WC predicts that CaYS2 [C2/m] has a unit cell volume of 169.3 Å³ and a number of formula units Z of 2.

HSE06 hybrid DFT predicts that Rb2KNF6 [Fm-3m] has a unit cell volume of 646.5 Å³ and a number of atoms in the cell of 40.

r2SCAN meta-GGA predicts that Co2GeAs3 [Pm] has a unit cell volume of 91.20 Å³, a number of atoms in the cell of 6 and a volume per atom of 15.20 Å³.

optB86b-vdW gives C15 LaPt2 [Fd-3m] a unit cell volume (Z = 8) of 475.2 Å³.

r2SCAN meta-GGA gives La5YGe4 [I-4] a unit cell volume of 2384 Å³, a number of formula units Z of 8 and a volume per atom of 29.80 Å³.

GFN1-xTB (tight binding) gives Ge7C [Amm2] a unit cell volume (16 atoms) of 343.4 Å³ and a volume per atom of 21.46 Å³.

r2SCAN meta-GGA predicts that ScVN2 [R-3m] has a unit cell volume (hexagonal axes, Z = 3) of 120.6 Å³ and a volume per atom of 10.05 Å³.

r2SCAN+D3(BJ)-ATM predicts that GaSn2 [C2/m] has a unit cell volume of 144.4 Å³, a number of formula units Z of 2 and a volume per atom of 24.06 Å³.

r2SCAN meta-GGA gives SrMg2AsBi [P3m1] a unit cell volume (5 atoms) of 142.0 Å³.

DFT (PBEsol) gives Pd6NiAg [P4/mmm] a unit cell volume of 114.5 Å³ and a number of formula units Z of 1.

DFT (PBE) predicts that Sr2ZrPbO6 [P4/mmm] has a unit cell volume of 150.7 Å³ and a number of formula units Z of 1.

MACE-MPA-0 (machine-learned potential) predicts that Sc2VC2 [C2/c] has a unit cell volume of 270.8 Å³ and a number of atoms in the cell of 20.

HSE06 hybrid DFT gives BaMgSeSO8 [R3] a unit cell volume (hexagonal axes, Z = 3) of 485.5 Å³.

PBE+D3(BJ) gives Li3AgAuF5 [Imm2] a unit cell volume (Z = 2) of 212.0 Å³.

PBE+D3(BJ) gives rock-salt sodium hydride a unit cell volume of 104.6 Å³ and a number of formula units Z of 4.

EAM (force field) gives Cu5Ag4 [I4/m] a unit cell volume (Z = 2) of 265.2 Å³.

DFT (PBEsol) gives Fe3CoMnNi [P4mm] a unit cell volume (Z = 1) of 66.03 Å³ and a volume per atom of 11.01 Å³.

r2SCAN meta-GGA predicts that YFeGe3 [I4mm] has a unit cell volume (Z = 2) of 177.4 Å³.

r2SCAN meta-GGA gives Bi14O20(SO4) [Cm] a unit cell volume of 1311 Å³ and a number of formula units Z of 2.

MACE-MPA-0 (machine-learned potential) predicts that InGaBP3 [P3m1] has a unit cell volume of 116.4 Å³ and a number of atoms in the cell of 6.

DFT (PBEsol) predicts that CsICl6 [R-3m] has a unit cell volume (hexagonal axes) of 768.6 Å³, a number of formula units Z of 3 and a volume per atom of 32.03 Å³.

DFT (PBEsol) predicts that In5Ga2BN8 [P3m1] has a unit cell volume (16 atoms) of 212.7 Å³.

r2SCAN meta-GGA gives NaLiIn2Te4 [I-4] a unit cell volume of 577.3 Å³ and a number of formula units Z of 2.

r2SCAN+rVV10 predicts that VW3Se5Te3 [P3m1] has a unit cell volume of 272.6 Å³ and a number of atoms in the cell of 12.